Simulation summary

Crystal; Symmetry; Theory; Formation energy [eV per atom]
K2Li3I5; #12; DFT-r2SCAN; -1.63
Hg3ZnSTe3; #160; DFT-PBEsol; -0.18
Ti2VGe6; #21; DFT-r2SCAN; -0.30
Ga2HfF6; #136; DFT-r2SCAN; -2.93